First-principles data

Crystal & Symmetry & Theory & Result \\
\hline
rhombohedral Nb$_{4}$Pd$_{7}$Mo$_{8}$Se$_{8}$S$_{16}$ & R3m, rhombohedral & r2SCAN & unit-cell volume (hexagonal axes) 2399 Å³; number of atoms in the cell 129 \\
rhombohedral TaZrCrMo$_{3}$ & R3m, rhombohedral & MS-PBEl & unit-cell volume (hexagonal axes, 18 atoms) 300.4 Å³ \\
monoclinic nickel trifluoride & C2/m, monoclinic & r²SCAN+U+rVV10 & unit-cell volume (16 atoms) 184.5 Å³ \\
orthorhombic Cd$_{3}$SeTe$_{2}$ & C222, orthorhombic & PBE & unit-cell volume (12 atoms) 360.0 Å³; volume per atom 30.00 Å³ \\
chalcopyrite CuBSe2 & I-42d & PET-OMat-S (machine-learned potential) & unit-cell volume (16 atoms) 275.6 Å³; volume per atom 17.22 Å³ \\
orthorhombic Cu$_{2}$BeSiTe$_{4}$ & Pmn2$_{1}$, orthorhombic & HSE06+D3 & unit-cell volume 382.2 Å³; number of atoms in the cell 16; volume per atom 23.89 Å³ \\
Ti3GaC2 & P63/mmc & r2SCAN & unit-cell volume 149.8 Å³; number of formula units Z 2; volume per atom 12.48 Å³ \\
rhombohedral Ta$_{7}$Nb$_{12}$N$_{20}$ & R-3m, rhombohedral & r2SCAN & unit-cell volume (hexagonal axes, Z = 3) 1269 Å³ \\
hexagonal yttrium indium oxide & P6$_{3}$cm, hexagonal & r²SCAN+D4 & unit-cell volume (Z = 6) 417.6 Å³; volume per atom 13.92 Å³ \\
tetragonal MgTaPd$_{6}$ & P4/mmm, tetragonal & rev-vdW-DF2 & unit-cell volume 123.5 Å³; number of atoms in the cell 8; volume per atom 15.43 Å³ \\
monoclinic Nb$_{2}$SiO$_{7}$ & P2$_{1}$, monoclinic & r²SCAN+rVV10 & unit-cell volume (Z = 2) 264.8 Å³ \\
SnSi7 & P3m1 & PET-MAD-S 1.6 (machine-learned potential) & unit-cell volume (8 atoms) 174.5 Å³; volume per atom 21.82 Å³ \\
NaCl-type lanthanum monotelluride & - & SCAN & unit-cell volume 272.2 Å³; number of atoms in the cell 8 \\
Cr1 Ga4 Hf1 & Pmmm & PBE & unit-cell volume (Z = 1) 101.7 Å³; volume per atom 16.95 Å³ \\
tetragonal RuRh$_{8}$ & I4/mmm, tetragonal & r2SCAN & unit-cell volume 247.4 Å³; number of atoms in the cell 18 \\
2H-WSSe & - & PET-OMAD-S+D3(BJ) (machine-learned potential) & unit-cell volume (6 atoms) 105.6 Å³ \\